Calculated properties

Boltzmann equation in PET-MAD, on a structure that the potential relaxed and DFT didn't run on Zn2SeS in #115, temperature: 300 finished: ratio of coherences' conductivity κ_C to total lattice thermal conductivity at 300 K (Boltzmann equation, machine-learned force field) = 0.00 %, τ_4ph⁻¹/τ_tot⁻¹ for heat-carrying phonons at T = 300 K (machine-learned potential, Boltzmann equation) = 13.0 %, κ-weighted median phonon MFP (MLIP, BTE, 300 K) = 318.6 nm, BTE-calculated a-axis lattice thermal conductivity κ_L at T = 300 K using a machine learning potential (MLP) = 20.62 W/mK, lattice thermal conductivity along the b axis at 300 K from the Boltzmann transport equation with a machine-learning potential = 20.62 W/mK, κ_L along c at 300 K (MLIP-BTE) = 18.88 W/mK
Boltzmann equation in PET-OMat, on a structure that the potential relaxed and DFT didn't run on alpha-Zn3P2O8, temperature: 300 finished: ratio of coherences' conductivity κ_C to total lattice thermal conductivity at 300 K (Boltzmann equation, machine-learned force field) = 10.33 %, τ_4ph⁻¹/τ_tot⁻¹ for heat-carrying phonons at T = 300 K (machine-learned potential, Boltzmann equation) = 19.5 %, κ-weighted median phonon MFP (MLIP, BTE, 300 K) = 24.8 nm, BTE-calculated a-axis lattice thermal conductivity κ_L at T = 300 K using a machine learning potential (MLP) = 2.64 W/mK, lattice thermal conductivity along the b axis at 300 K from the Boltzmann transport equation with a machine-learning potential = 2.75 W/mK, κ_L along c at 300 K (MLIP-BTE) = 2.33 W/mK
Boltzmann equation in PET-MAD, on a structure that the potential relaxed and DFT didn't run on TaPO5 in #85, temperature: 300 finished: ratio of coherences' conductivity κ_C to total lattice thermal conductivity at 300 K (Boltzmann equation, machine-learned force field) = 3.00 %, τ_4ph⁻¹/τ_tot⁻¹ for heat-carrying phonons at T = 300 K (machine-learned potential, Boltzmann equation) = 11.0 %, κ-weighted median phonon MFP (MLIP, BTE, 300 K) = 18.2 nm, BTE-calculated a-axis lattice thermal conductivity κ_L at T = 300 K using a machine learning potential (MLP) = 8.05 W/mK, lattice thermal conductivity along the b axis at 300 K from the Boltzmann transport equation with a machine-learning potential = 8.05 W/mK, κ_L along c at 300 K (MLIP-BTE) = 6.40 W/mK
Boltzmann equation in PET-MAD, on a structure that the potential relaxed and DFT didn't run on SnNaP in #186, temperature: 300 finished: ratio of coherences' conductivity κ_C to total lattice thermal conductivity at 300 K (Boltzmann equation, machine-learned force field) = 1.27 %, τ_4ph⁻¹/τ_tot⁻¹ for heat-carrying phonons at T = 300 K (machine-learned potential, Boltzmann equation) = 17.5 %, κ-weighted median phonon MFP (MLIP, BTE, 300 K) = 29.1 nm, BTE-calculated a-axis lattice thermal conductivity κ_L at T = 300 K using a machine learning potential (MLP) = 6.75 W/mK, lattice thermal conductivity along the b axis at 300 K from the Boltzmann transport equation with a machine-learning potential = 6.75 W/mK, κ_L along c at 300 K (MLIP-BTE) = 2.17 W/mK
Boltzmann equation in PET-MAD, on a structure that the potential relaxed and DFT didn't run on La2O3 in #167, temperature: 300 finished: ratio of coherences' conductivity κ_C to total lattice thermal conductivity at 300 K (Boltzmann equation, machine-learned force field) = 5.31 %, τ_4ph⁻¹/τ_tot⁻¹ for heat-carrying phonons at T = 300 K (machine-learned potential, Boltzmann equation) = 4.7 %, κ-weighted median phonon MFP (MLIP, BTE, 300 K) = 52.9 nm, BTE-calculated a-axis lattice thermal conductivity κ_L at T = 300 K using a machine learning potential (MLP) = 6.77 W/mK, lattice thermal conductivity along the b axis at 300 K from the Boltzmann transport equation with a machine-learning potential = 6.77 W/mK, κ_L along c at 300 K (MLIP-BTE) = 4.91 W/mK
Boltzmann equation in PET-MAD, on a structure that the potential relaxed and DFT didn't run on Pd2Be5CdTe8 in #115, temperature: 300 finished: ratio of coherences' conductivity κ_C to total lattice thermal conductivity at 300 K (Boltzmann equation, machine-learned force field) = 1.83 %, τ_4ph⁻¹/τ_tot⁻¹ for heat-carrying phonons at T = 300 K (machine-learned potential, Boltzmann equation) = 9.7 %, κ-weighted median phonon MFP (MLIP, BTE, 300 K) = 41.0 nm, BTE-calculated a-axis lattice thermal conductivity κ_L at T = 300 K using a machine learning potential (MLP) = 9.45 W/mK, lattice thermal conductivity along the b axis at 300 K from the Boltzmann transport equation with a machine-learning potential = 9.45 W/mK, κ_L along c at 300 K (MLIP-BTE) = 1.72 W/mK